DFT results

Within r²SCAN, Mn2ScSi2 in I4/mmm, #139 is found to have a G of 80.1 GPa, a Young's modulus E of 201 GPa, a Poisson's ratio of 0.25, a crystal density of 4.78 g/cm³, a bulk modulus of elasticity of 136 GPa and a universal elastic anisotropy (AU) of 0.79. Within r²SCAN, SnAlLa in P-6m2, #187 is found to have a zz component of the La electric-field-gradient tensor in its principal axis system of 2.83 ×10²¹ V/m², a quadrupole asymmetry parameter for lanthanum of 0.00, a modulus of the lanthanum nuclear quadrupole coupling e²Qq/h of 14.1 MHz, a highest nuclear quadrupole resonance frequency of lanthanum of 3.02 MHz, a zz component of the Al electric-field-gradient tensor in its principal axis system of -0.73 ×10²¹ V/m² and a quadrupole asymmetry parameter for aluminum of 0.00. MgAs4 in P41212, #92 was studied in r2SCAN+SOC (remark: The undoped crystal's own electrons and holes change the coefficient by 10 μV/K or more up to 10¹⁸ per cm³ at 900 K, and the second set's often at heavier doping and lower temperature too. Those values hang on the gap, and on giving electrons and holes the same relaxation time. r2SCAN usually makes a gap too narrow. HSE06 gives these bands a gap of 1.45 eV), where its thermopower S (undoped, a direction, 900 K) equals -98 μV/K. ZnRh2Ba in R-3m, #166 was studied in r2SCAN+SOC (remark: doubtful: it includes the strain energy of another functional's geometry), where its ΔEf equals -0.35 eV atom⁻¹. Within MACE-MPA-0 (machine-learned potential), Bi2CdMgNaK in Pmm2, #25 is found to have an incompressibility of 14 GPa. Within r2SCAN+rVV10 shifted to the HSE06 gap, Ba5TeSe4 in Immm is found to have a long-wavelength refractive index of 2.23, an ion-clamped dielectric constant of 4.95, a n at 589 nm of 2.38, a long-wavelength birefringence of 0.003, a refractive-index anisotropy at 589 nm of 0.006 and a direct optical absorption onset E_onset at 1 μm⁻¹ of 2.76 eV. The 119Sn Mössbauer effect in SnRu3Hf2 in P4/mmm, #123 was studied in r²SCAN, where its Sn isomer shift relative to CaSnO3 or SnO2 equals 1.25 mm/s, its ΔEQ(Sn) equals 0.69 mm/s, its zz component of the Sn electric-field-gradient tensor in its principal axis system equals -8.38 ×10²¹ V/m² and its quadrupole asymmetry parameter for tin equals 0.00. Within LDA, zirconium disulphide in Fd-3m, #227 is found to have a mean atomic volume of 21.8 Å³ per atom. PtTlNaO4 in Imma, #74 was studied in r²SCAN, where its zz component of the Na electric-field-gradient tensor in its principal axis system equals -0.61 ×10²¹ V/m², its quadrupole asymmetry parameter for sodium equals 0.44, its modulus of the sodium nuclear quadrupole coupling e²Qq/h equals 1.53 MHz, its highest nuclear quadrupole resonance frequency of sodium equals 0.792 MHz, its zz component of the Tl electric-field-gradient tensor in its principal axis system equals 31.4 ×10²¹ V/m² and its quadrupole asymmetry parameter for thallium equals 0.68. Within r²SCAN, MoNiAs2 in P63/mmc is found to have an ε″ (interband, 0.5 eV) of 40, an ε″ (interband, 0.75 eV) of 34, an ε″ (interband, 1 eV) of 23, an ε″ (interband, 1.25 eV) of 21, an ε″ (interband, 1.5 eV) of 19 and an ε″ (interband, 2 eV) of 22. Pt4Pd7Ni in P-3m1, #164 was studied in r²SCAN, where its DOS(EF) equals 1.34 per eV per atom. AuIrHf4 in P4/mmm, #123 was studied in r²SCAN, where its ΔEf equals -0.59 eV atom⁻¹. Zn3Au2Ni (101) in P4/mmm, #123 (8.6 Å film) was studied in LDA (remark: doubtful: it includes the strain energy of another functional's geometry), where its surface formation energy equals 1.49 J m-2. Within r²SCAN, Al3V4 in I4/mmm, #139 is found to have a plasma frequency of 3.95 eV, an rms Fermi velocity ⟨v_F²⟩^(1/2) of 4.10 ×10⁵ m/s, a ρ·λ of 13.5 ×10⁻¹⁶ Ω m², a minimum unscreened plasma frequency of 1.90 eV, a largest principal plasma frequency of 4.64 eV and a best-axis ρλ of 9.69 ×10⁻¹⁶ Ω m². ZrIr2 on ZnO(0001) was studied in r2SCAN with HSE06 band edges (remark: this method failed its lab check), where its barrier height ΦBn equals -1.12 eV and its barrier height ΦBp equals 3.62 eV. B5P2AsSb2 (100) in C2, #5 (11.5 Å film) was studied in SG4, where its surface formation energy equals 1.86 J m-2. Within r2SCAN+rVV10, a film of Fm-3m Al(100) on P4/nmm CaHBr(001) is found to have a shortest nearest-neighbour distance across the interface of 3.73 angstrom and an interface dipole barrier of 0.165 eV. ZnCuY in C2/m, #12 was studied in r²SCAN, where its electron occupation of the 4d subshell per yttrium atom equals 2.5, its DOS-weighted average of E − EF over occupied Y 4d states equals -2.08 eV, its electron occupation of the 3d subshell per copper atom equals 9.7, its DOS-weighted average of E − EF over occupied Cu 3d states equals -3.22 eV, its electron occupation of the 3d subshell per zinc atom equals 9.9 and its DOS-weighted average of E − EF over occupied Zn 3d states equals -7.32 eV. SnCuLi2 in F-43m, #216 was studied in r²SCAN, where its G equals 38 GPa and its Young's modulus E equals 93 GPa. AcCsTeSe in R3m, #160 (+0.5% uniaxial strain along [11-20]) was studied in r²SCAN, where its E_strain equals 0.128 meV atom⁻¹ and its uniaxial stress σ (positive in tension) equals 0.191 GPa. Within HSE, VTa2Si2C5 in P3m1, #156 is found to have a mean atomic volume of 11.9 Å³ per atom. gallium metaphosphate in Cc, #9 was studied in r²SCAN, where its index of refraction (polarization at polar angle 18° from z, azimuth 0° from x) equals 1.609, its refractive index for light polarized along the b axis equals 1.617 and its index of refraction (polarization at polar angle 72° from z, azimuth 180° from x) equals 1.625. Within r²SCAN, platinum in R-3m, #166 is found to have an electron occupation of the 5d subshell per platinum atom of 8.9 and a DOS-weighted average of E − EF over occupied Pt 5d states of -3.38 eV. Mg2LiY in P4/mmm (4 + 4 superlattice) was studied in r²SCAN, where its density of states within about 0.4 eV of the Fermi energy equals 0.683 states/eV per atom.